DFT results

Task: estimate the r2SCAN+rVV10 result for Cs3Au3As2 in R-3m, No. 166.
Answer: mass per unit volume 7.32 g cm⁻³ and cohesive energy (E_coh) 3.08 eV/atom

Q: What does DFT-r2SCAN give for RbAgO in I4/mmm, No. 139?
A: The mass per unit volume is 4.75 g cm⁻³ and the cohesive energy (E_coh) is 3.01 eV/atom.